DFT results

Y5ScSb6 [No. 12] by r²SCAN+rVV10 → bulk modulus K 66 GPa
B1 rubidium iodide by HSE06 hybrid DFT → bulk modulus K 10 GPa [experiment: bulk modulus = 10.5 GPa (NaCl structure, 298 K, adiabatic)]
Ti2Fe2C [No. 227] by r2SCAN meta-GGA → bulk modulus K 160 GPa
Mg2Co5InB2 [No. 127] by r2SCAN meta-GGA → bulk modulus K 143 GPa
Cr2PtCu [P4/mmm] by PET-OMat-S (machine-learned potential) → bulk modulus K 238 GPa
Pd8Al21 [I41/a] by r2SCAN meta-GGA → bulk modulus K 126 GPa
TaCr2 [No. 194] by r2SCAN meta-GGA → bulk modulus K 260 GPa
La3Tl [Pm-3m] by r2SCAN meta-GGA → bulk modulus K 36 GPa